DFT results

When BaMgTiF7 (P21/c) is calculated with r²SCAN+U, the bulk modulus is 61 GPa. When NbFeRuPt (Pmmm) is calculated with r²SCAN, the bulk modulus is 237 GPa. We ran PET-OMAD-S (machine-learned potential) on MgCuSn (F-43m) and found that its bulk modulus is 67 GPa. When Li8N2Se (I41md) is calculated with r²SCAN, the bulk modulus is 53 GPa. We ran r²SCAN on CuZnAl4 (I41/amd) and found that its bulk modulus is 93 GPa. We ran GGA-PBEsol on TiSiO4 (Pmmm) and found that its bulk modulus is 249 GPa. When ordered SrCaSi0.5Ge0.5 (Imma) is calculated with r²SCAN, the bulk modulus is 34 GPa. When rhombohedral Bi is calculated with r²SCAN, the bulk modulus is 29 GPa. Experiment gives it a bulk modulus of 31.6 GPa. When Cu2Cd Laves phase (P63/mmc) is calculated with r²SCAN, the bulk modulus is 118 GPa. We ran r²SCAN on Mn2Fe4Ge2C (Fmmm) and found that its bulk modulus is 139 GPa. We ran r²SCAN on TbB12 (Fm-3m) and found that its bulk modulus is 225 GPa. We ran r²SCAN on HoMn2Ge2 (I4/mmm) and found that its bulk modulus is 87 GPa. We ran r²SCAN on Ta2Cr3Ge (R-3m) and found that its bulk modulus is 247 GPa. When ordered CuIn0.5Ga0.5O2 (P-3m1) is calculated with r²SCAN, the bulk modulus is 152 GPa. We ran r²SCAN on Sc4As3S (Cmmm) and found that its bulk modulus is 95 GPa. We ran r²SCAN+U on FeSO4 (Pnma) and found that its bulk modulus is 76 GPa. When LaBi3Ti3O12 (Pc) is calculated with r²SCAN, the bulk modulus is 91 GPa. We ran r²SCAN on Y2Mg2Ru (I4/mmm) and found that its bulk modulus is 55 GPa. We ran r²SCAN+U on Cr2P5O16 (P2/c) and found that its bulk modulus is 46 GPa. When W2Re10C7 (P-6m2) is calculated with r²SCAN, the bulk modulus is 421 GPa. We ran r²SCAN on Hf5PdSb3 (P63/mcm) and found that its bulk modulus is 133 GPa. When AgP4N7 (Pmn21) is calculated with r²SCAN, the bulk modulus is 113 GPa. When HoY3 (P63/mmc) is calculated with r²SCAN, the bulk modulus is 41 GPa. When Y3Ag4Al2 (C2/m) is calculated with r²SCAN, the bulk modulus is 77 GPa. We ran GGA-PBEsol on Ta3AsSe2 (P-62m) and found that its bulk modulus is 182 GPa. When Sc2Fe2Si2C (C2/m) is calculated with r²SCAN, the bulk modulus is 152 GPa. We ran r²SCAN+U on quadruple perovskite YCu3Cr4O12 and found that its bulk modulus is 230 GPa. We ran GGA-PBEsol on Hf4AuZnN2 (P-6m2) and found that its bulk modulus is 169 GPa. When MnNi7 (P4/mmm) is calculated with r²SCAN, the bulk modulus is 202 GPa. We ran r²SCAN on La3RhIr2Sn3 (P-62m) and found that its bulk modulus is 108 GPa. We ran GGA-PBEsol on Mg2TaN3 (C2/c) and found that its bulk modulus is 156 GPa. We ran r²SCAN on Sc3NiRu2Sn3 (P-62m) and found that its bulk modulus is 128 GPa.